compound & symmetry & theory & magnetic moment [μ_B/atom] \\
\hline
YPu3Te4 & Cmmm & r2SCAN+rVV10 & 0.73 \\